First-principles data

crystal; symmetry; method; result
rhombohedral As6Ga4In3N; R3m; r²SCAN; "conventional cell volume (hexagonal axes) 989.1 Å³; number of formula units Z 3"
tetragonal vanadium molybdenum sulfide VMoS5; I4mm; GGA-PBE; "conventional cell volume 427.5 Å³; number of atoms in the cell 14"
rhombohedral gallium aluminum oxide GaAlO3; R-3; PET-OMAD-S (machine-learned potential); "conventional cell volume (hexagonal axes) 274.1 Å³; number of formula units Z 6"
W3O8; C2/m; r2SCAN+U; conventional cell volume (22 atoms) 350.0 Å³
rhombohedral gold copper bromide AuCuBr6; R-3; GGA-PBEsol; "conventional cell volume (hexagonal axes) 624.0 Å³; number of atoms in the cell 24; volume per atom 26.00 Å³"
Li4CrPo3O12; P2; r²SCAN; conventional cell volume (Z = 1) 236.4 Å³
hexagonal YRhSn intermetallic; P-62m; r²SCAN; conventional cell volume (9 atoms) 188.5 Å³
rhombohedral GaSSeTl; R3m; HSE06+D3(BJ); "conventional cell volume (hexagonal axes, Z = 6) 587.7 Å³; volume per atom 24.49 Å³"